formula & space group & system & theory & remark & result \\
\hline
monoclinic BiIrBr₆ & C2 & - & r2SCAN shifted to the HSE06 gap with spin–orbit coupling & - & n(589 nm, E ⊥ ab) 2.40; nb(589 nm) 2.60; RI at 589 nm (along a) 2.62 \\
CsKScBiTe4 & P2/m & - & AM05 & - & formation energy -0.91 eV atom⁻¹ \\
Nb10PbSi & C2/m & - & HSE06 & - & density of states within about 0.4 eV of the Fermi energy 0.600 states/eV per atom \\
NbNi2 & P6/mmm & - & HSE06 & - & C13 130.1 GPa; C33 356.7 GPa; C44 4.58 GPa; ν_VRH 0.452; longitudinal sound speed in the polycrystalline material 5.111 km s⁻¹; transverse elastic wave velocity in the polycrystal 1.519 km s⁻¹ \\
tin dioxide & - & neutral O vacancy, rutile, q = 0 & RPA+ on r2SCAN's orbitals & this method missed its lab check & formation energy with respect to 1/2 O₂ in the gas phase 4.73 eV \\
orthorhombic Y(SeO₃)Br & Pnma & - & r2SCAN & - & electric field gradient (EFG) Vzz at yttrium nuclei -6.62 ×10²¹ V/m²; EFG asymmetry parameter η at the Y site 0.26; electric field gradient (EFG) Vzz at selenium nuclei -35.6 ×10²¹ V/m²; EFG asymmetry parameter η at the Se site 0.19; electric field gradient (EFG) Vzz at bromine nuclei 11.4 ×10²¹ V/m²; EFG asymmetry parameter η at the Br site 0.33 \\
rhombohedral Gd₂MgCoO₆ & R3̄ & - & r2SCAN+U & - & average gadolinium spin moment with its induced spin polarisation included 7 Bohr magnetons; average cobalt spin moment with its induced spin polarisation included 1 Bohr magnetons \\
Hf6In2N & Fm-3m & - & r2SCAN & - & N(EF) 0.99 per eV per atom \\